DFT (r2SCAN) run on LaCu₉Si₄ (I4/mcm) finished: conventional cell volume (Z = 4) = 750.4 Å³
BEEF-vdW run on MoSn₄C₅ (P3m1) finished: conventional cell volume (10 atoms) = 159.2 Å³, volume per atom = 15.92 Å³
r2SCAN+rVV10 run on Ba₂TeI₂ (P3̄m1) finished: unit cell volume (Z = 1) = 236.6 Å³
SevenNet-l3i5 (machine-learned potential) run on In₆GaP₄As₃ (R3m) finished: volume of the conventional unit cell (hexagonal axes) = 1132 Å³, number of formula units Z = 3, volume per atom = 26.94 Å³
r2SCAN+rVV10 run on Ca₂MgBi₂ (Ibam) finished: cell volume (Z = 4) = 636.0 Å³
r2SCAN+rVV10 run on SbAs₂Se₃Cl₃ (P31m) finished: cell volume (9 atoms) = 273.1 Å³
DFT (r2SCAN) run on LiAlW₂N₄ (Pnnm) finished: volume of the conventional unit cell (16 atoms) = 145.0 Å³, volume per atom = 9.060 Å³
PET-OMAD-S (machine-learned potential) run on Zr2HfN (P63/mmc) finished: unit cell volume = 139.2 Å³, number of formula units Z = 2
PET-OMAD-S (machine-learned potential) run on MgAg2SiTe4 (I-42m) finished: unit cell volume = 489.4 Å³, number of formula units Z = 2
DFT-PBEsol run on Pb2GeSn (R3m) finished: volume of the unit cell (hexagonal axes, 12 atoms) = 417.6 Å³
DFT (r2SCAN) run on NiAs-type VP (P63/mmc) finished: conventional cell volume (4 atoms) = 56.16 Å³
DFT (r2SCAN) run on Cs₂MgPd₃F₁₂ (R3̄m) finished: unit cell volume (hexagonal axes) = 906.7 Å³, number of atoms in the cell = 54